First-principles data

[r2SCAN] CuPt-ordered Ga0.5Al0.5As(11-20) surface, top layer GaAlAs2, then GaAlAs2: out-of-plane displacement of outer gallium atoms (positive away from the slab centre) = -0.46 Å, out-of-plane displacement of outer arsenic atoms (positive away from the slab centre) = 0.22 Å, out-of-plane displacement of outer aluminum atoms (positive away from the slab centre) = -0.46 Å
[r2SCAN] orthorhombic Sc3SeS2(0 1 1) surface [Immm], top layer a half-occupied layer of Se, then Sc: out-of-plane displacement of outer selenium atoms (positive away from the slab centre) = 0.12 Å
[r2SCAN] monoclinic MgH2Se2O8(0 1 1) surface [P21/c], top layer O (out of HO), then a half-occupied layer of O, Se, H, H (out of HO) and 2 O: out-of-plane displacement of outer oxygen atoms (positive away from the slab centre) = -0.48 Å
[r2SCAN] La2OSeF2 [R-3m], (10-17) surface, ending in F over O: out-of-plane displacement of outer fluorine atoms (positive away from the slab centre) = -0.23 Å
[r2SCAN] tetragonal Sr4LiSi4N8F(1 1 0) surface [P4nc], top layer a half-occupied layer of N, then Si: out-of-plane displacement of outer nitrogen atoms (positive away from the slab centre) = -0.36 Å
[r2SCAN+U] cubic CoF2(3 3 1) surface [Fm-3m], top layer F, then Co: out-of-plane displacement of outer fluorine atoms (positive away from the slab centre) = 0.01 Å
[r2SCAN] orthorhombic VKO3(0 1 0) surface [Pbcm], top layer O, then K: out-of-plane displacement of outer oxygen atoms (positive away from the slab centre) = 0.00 Å
[r2SCAN] La4Ga2O9 [P21/c], (011) surface, ending in O over O and 2 Ga: out-of-plane displacement of outer oxygen atoms (positive away from the slab centre) = 0.09 Å